r2SCAN gives GdNi4Si (Cmmm) a Gd 5d PDOS at E_F (states/eV/Gd atom) of 0.46, a Gd 4f PDOS at E_F (states/eV/Gd atom) of 0.025, a Ni 3d PDOS at E_F (states/eV/Ni atom) of 0.55 and a Si 3p PDOS at E_F (states/eV/Si atom) of 0.37.
r2SCAN predicts that the (001) face of SrAg (Pnma) (outermost layer a half-occupied layer of SrAg, subsurface SrAg, SrAg, SrAg and SrAg) has a Δz of surface Ag (positive away from the slab center) of -0.28 Å and a Δz of surface Sr (positive away from the slab center) of -0.05 Å.
r2SCAN gives FePd4 (I4/m) a real part of the relative permittivity at 633 nm of -16 and an imaginary part of the dielectric function at 633 nm of 26.
r2SCAN+rVV10 shifted to the HSE06 gap gives Fr2Na3Br5 (C2/m) a direct-transition absorption onset at α = 1 × 10⁴ cm⁻¹ of 5.09 eV, a calculated absorption onset energy minus bandgap of 0.13 eV, a direct-transition absorption onset at α = 10 × 10⁴ cm⁻¹ of 6.12 eV, a direct absorption coefficient at 589 nm of 0.00 per μm and an ideal solar cell efficiency η (thickness L = 0.5 μm, direct absorption) of 0.0 %.
r2SCAN gives Fe4Ni15Rh (P4/mmm) an unscreened plasma frequency of 5.39 eV, a √⟨v_F²⟩ of 4.02 ×10⁵ m/s, an interconnect figure of merit ρλ of 9.88 ×10⁻¹⁶ Ω m², a lowest plasma frequency ω_p of 5.10 eV, a largest intraband plasma frequency of 5.53 eV and a ρ_0λ along the best axis of 8.87 ×10⁻¹⁶ Ω m².
r2SCAN shifted to the HSE06 gap gives tetragonal Ba2YCu3O6 (P4/mmm) a long-wavelength refractive index of 2.18, a clamped-ion dielectric permittivity ε(∞) of 4.77, a 589 nm refractive index of 2.31, a static electronic birefringence of 0.327, an optical birefringence at 589 nm of 0.436 and a direct-transition absorption onset at α = 1 × 10⁴ cm⁻¹ of 2.96 eV.
Boltzmann equation in r2SCAN+D4 predicts that bismuth disulfide (C2/m) has a fraction of the phonon thermal conductivity carried by interband tunneling at 300 K (r2SCAN BTE) of 11.83 %, an average lattice thermal conductivity at 300 K from the Boltzmann transport equation with r2SCAN of 1.67 W/(m·K), a mean phonon Γ/ω (r2SCAN+vdW, 300 K) of 4.3 %, a vdW-corrected r2SCAN phonon thermal conductivity κ_ph in the direction of poorest heat conduction at 300 K of 0.67 W/(m·K) and a lattice thermal conductivity anisotropy ratio κ_max/κ_min at 300 K (BTE, r2SCAN) of 3.92.
r2SCAN+rVV10 gives the (10-17) surface of CsDyS2 (R-3m) an E_surf of 0.54 J/m^2.
r2SCAN and r2SCAN+rVV10 predicts that BaSrTeS (R3m) has an ε(0) of 11.5.
r2SCAN gives MnRhGe (Ima2) an electron spin polarisation at ε_F of -36 %.
r2SCAN+rVV10 predicts that Al (110) grown on AlF3 (10-14) has a shortest interatomic distance across the interface of 1.87 Å and an interfacial dipole shift of -1.91 eV.
r2SCAN+SOC predicts that valence-band holes in LiCaGaF6 (P-31c) (remark: The holes are so heavy that they may hop rather than move in bands, which the calculation assumes) has a Seebeck coefficient S at T = 600 K and doping concentration 1e+18 cm⁻³ of 959 uV/K, a Seebeck coefficient S at T = 600 K and doping concentration 1e+19 cm⁻³ of 761 uV/K, a Seebeck coefficient S at T = 600 K and doping concentration 1e+20 cm⁻³ of 563 uV/K and a Seebeck coefficient S at T = 600 K and doping concentration 1e+21 cm⁻³ of 365 uV/K.